According to r²SCAN+SOC, SrCu2Si (P63/mmc) has an electronic density of states near the Fermi level (within about 0.2 eV) of 0.325 states/eV per atom.
According to r2SCAN, Na5OsO4N (Cmcm, No. 63) has a net magnetization of 0.00 μ_B/atom.